strontium nitride bromide [R-3m] / r2SCAN meta-GGA / ω_LO,max 439 cm⁻¹
Hf6Ga2C [P4/mmm] / HSE06 hybrid DFT / DOS within ~0.2 eV of E_F 0.645 states/eV per atom